{"compound": "Fm-3m RbCl(110) on Ia-3 La2O3(110)", "method": "r2SCAN+rVV10", "ideal work of separation (W_sep) [J m-2]": 0.42, "shortest nearest-neighbour distance across the interface [Å]": 2.81, "dipole-induced potential shift at the interface [eV]": 0.27}
{"compound": "Ba₅Ni", "space_group": "Cm", "method": "r²SCAN", "magnetic moment per atom [Bohr magnetons per atom]": 0.00}
{"compound": "V₃C₂", "space_group": "R3̄c", "method": "r²SCAN", "average atomic basin volume of vanadium from Bader analysis [Å^3]": 9.6, "average atomic basin volume of carbon from Bader analysis [Å^3]": 11.1}
{"compound": "C₁₇H₂₂N₂O₂", "space_group": "P1", "method": "r2SCAN+rVV10", "conduction-band density-of-states effective mass [m₀]": 2.5, "effective density of states in the conduction band at 300 K [cm^-3]": 9.7e+19, "CB1–CB2 separation [eV]": 0.33, "effective mass of holes [m₀]": 3.8, "hole DOS effective mass [m₀]": 4.2, "N_V (300 K) [cm^-3]": 2.1e+20}
{"compound": "ReAu₅Bi₃Sb₉", "space_group": "P3̄", "system": "(101̄1) surface", "method": "the study of adsorption in HSE06 (starting from r2SCAN's structures)", "HSE06 adsorption energy of COOH [eV]": -0.77, "HSE06 adsorption energy of HCOO [eV]": -0.97, "HSE06 adsorption energy difference (COOH minus HCOO) [eV]": 0.20}
{"compound": "Zr₃TeSeS₄", "system": "atomically thin sheet", "method": "HSE06@PBE", "calculated band gap E_g [eV]": 1.63}
{"compound": "Hf₃SnO₈", "space_group": "P2", "system": "aluminum on the tin site", "method": "r2SCAN with HSE06 band edges", "ZPL (e⁻ capture at q = 0) [eV]": 4.06, "E_rel (e⁻ capture at q = 0) [eV]": 1.44, "avg. phonon energy (e⁻ capture at q = 0) [meV]": 51, "lower-bound Huang-Rhys factor for capture of an electron by the defect with charge 0": 28.4, "classical activation energy for non-radiative electron capture by a centre of charge 0 [eV]": 1.18, "PL peak position for radiative electron capture by the 0 charge state [eV]": 2.61}
{"compound": "SrHoInBr₆", "space_group": "P3̄1c", "method": "r2SCAN+rVV10", "remark": "4f levels left out", "E_above_hull [meV/atom]": 39, "calculated density [g/cm^3]": 4.27}